NbCoRh (Cmcm, No. 63)
functional: DFT-r2SCAN
cell volume (12 atoms): 166.9 Å³
volume per atom: 13.91 Å³

Ga5N2PAs2 (R3m, No. 160)
functional: DFT-PBEsol
volume of the unit cell (hexagonal axes): 520.9 Å³
number of formula units Z: 3

Cs4Na4PoTe3 (I4mm, No. 107)
functional: DFT-r2SCAN
volume of the conventional unit cell: 992.1 Å³
number of formula units Z: 2
volume per atom: 41.34 Å³

Ni3Fe4Cu (Cmmm, No. 65)
functional: PET-OMat-S (machine-learned potential)
conventional cell volume (16 atoms): 181.5 Å³

potassium dicyanamide (Cm, No. 8)
functional: DFT-r2SCAN
cell volume: 482.0 Å³
number of formula units Z: 6

PdAu2Cu2Zn2 (C2/m, No. 12)
functional: DFT-r2SCAN
unit cell volume (Z = 2): 201.5 Å³

KLiO (Cmce, No. 64)
functional: DFT-r2SCAN
unit-cell volume (Z = 8): 348.8 Å³

IrPb (P6_3/mmc, No. 194)
functional: PET-MAD-S 1.6 (machine-learned potential)
volume of the conventional unit cell (4 atoms): 84.54 Å³

In (P63/mmc)
functional: PBEsol+D3(BJ)
unit cell volume: 96.50 Å³
number of atoms in the cell: 4

lanthanum scandium oxide (P3m1, No. 156)
functional: SevenNet-l3i5 (machine-learned potential)
unit cell volume (Z = 1): 71.22 Å³

CoFeO2(OH)2 (Pmc2_1, No. 26)
functional: r²SCAN+U+rVV10
cell volume V: 136.6 Å³
number of atoms in the cell: 16

WNi6Sn (P4/mmm, No. 123)
functional: PET-OMat-S (machine-learned potential)
unit cell volume: 99.73 Å³
number of formula units Z: 1